Calculated properties

Task: estimate the DFT-r2SCAN result for MgZr2Ag [P4/mmm].
Answer: magnetization M 0.00 μB/atom

Q: What does BLYP give for Ni5Pd3Ag2 [C2]?
A: The magnetization M is 0.36 μB/atom.

Q: What does r2SCAN+U give for GdNi7O12 [Im-3] (remark: the magnetic order is undecided)?
A: The magnetization M is 0.70 μB/atom.

Task: estimate the r2SCAN+U result for Sr2NiPuO6 [P2_1/c].
Answer: magnetization M 0.40 μB/atom

Task: estimate the DFT-HSE06 result for KP3 [R3].
Answer: magnetization M 0.00 μB/atom

Task: estimate the BEEF-vdW result for Fe6TlSn [P4/mmm] (spins ferromagnetic).
Answer: magnetization M 1.66 μB/atom

Task: estimate the r2SCAN+U result for HgFeNpO6 [P4_2nm].
Answer: magnetization M 0.00 μB/atom

Q: What does DFT-PBEsol give for Fe3GaSn2 [P6/mmm] (remark: not the ground state)?
A: The magnetization M is 0.85 μB/atom.